Calculated properties

crystal & symmetry & theory & remark & result \\
\hline
Au$_{3}$Co$_{2}$Ti$_{3}$ & P$\bar{6}$2m, no. 189 & GGA-PBEsol & - & cell volume V 116.9 Å³; number of formula units Z 1 \\
cubic perovskite CaO$_{3}$Sn & Pm$\bar{3}$m, no. 221 & r²SCAN & - & conventional cell volume 65.13 Å³; number of formula units Z 1 \\
MoTe$_{4}$Ti & P2$_{1}$/m, no. 11 & PBE+D3(BJ) & - & unit cell volume (12 atoms) 298.9 Å³ \\
FeNbO$_{6}$Sr$_{2}$ & P4/mmm, no. 123 & GGA-PBE & - & unit cell volume 127.9 Å³; number of atoms in the cell 10 \\
4H-SnS2 & P63mc & PET-OMAD-S+D3(BJ) (machine-learned potential) & - & unit cell volume (Z = 2) 126.7 Å³ \\
AgP2HS6 & C2/c & r²SCAN & - & cell volume 844.4 Å³; number of atoms in the cell 40 \\
γ-N$_{5}$P$_{3}$ & - & r²SCAN & - & cell volume V (Z = 2) 155.4 Å³ \\
Co$_{3}$Si$_{5}$ & I4/m, no. 87 & r²SCAN & - & cell volume V (Z = 4) 380.5 Å³; volume per atom 11.89 Å³ \\
TaGe & P63/mmc & GGA-PBEsol & - & unit cell volume 85.86 Å³; number of formula units Z 2 \\
FI$_{3}$Th & C2/m, no. 12 & r2SCAN+rVV10 & - & volume of the conventional unit cell 712.6 Å³; number of atoms in the cell 20; volume per atom 35.63 Å³ \\
Ga2PSb & R-3m & GGA-PBEsol & - & unit cell volume (hexagonal axes) 241.7 Å³; number of formula units Z 3; volume per atom 20.14 Å³ \\
AuInTe$_{3}$Zr & Cmcm, no. 63 & r²SCAN & - & conventional cell volume (Z = 4) 689.1 Å³ \\
AsBi$_{2}$PSc$_{4}$ & P2/m, no. 10 & r²SCAN & - & cell volume 184.7 Å³; number of formula units Z 1 \\
Au3AsSe4 & P-43m & BEEF-vdW & - & unit cell volume 219.1 Å³; number of formula units Z 1 \\
BaPdTe$_{3}$Zr & P2$_{1}$/m, no. 11 & r2SCAN+rVV10 & - & unit cell volume 351.1 Å³; number of formula units Z 2 \\
IrNiGeSi & Pmc21 & GGA-PBE & - & cell volume V 114.4 Å³; number of atoms in the cell 8 \\
Zr3Co2Ga3 & P-62m & GGA-PBEsol & - & unit cell volume (8 atoms) 130.2 Å³ \\
Au$_{2}$CoSn & Fm$\bar{3}$m, no. 225 & GGA-PBEsol & not the ground state & cell volume V 266.9 Å³; number of atoms in the cell 16 \\
monoclinic CeFe2GeO6 & C2/m & r2SCAN+U & - & volume of the unit cell 232.8 Å³; number of formula units Z 2; volume per atom 11.64 Å³ \\
HfZr2VN4 & Pmmm & GGA-PBEsol & - & unit cell volume 88.23 Å³; number of atoms in the cell 8 \\
PbRbS$_{2}$Tl & C2/m, no. 12 & r2SCAN+rVV10 & - & unit cell volume 651.0 Å³; number of atoms in the cell 20 \\
FeMgTe$_{2}$ & P3m1, no. 156 & PET-OMat-S (machine-learned potential) & - & unit cell volume 380.4 Å³; number of atoms in the cell 12 \\
As$_{8}$GeSi$_{3}$Zn$_{4}$ & P$\bar{4}$, no. 81 & MACE-MPA-0+D3(BJ) (machine-learned potential) & - & unit cell volume 348.5 Å³; number of formula units Z 1 \\
MnP-type PtSi & - & r²SCAN & - & cell volume (8 atoms) 120.6 Å³ \\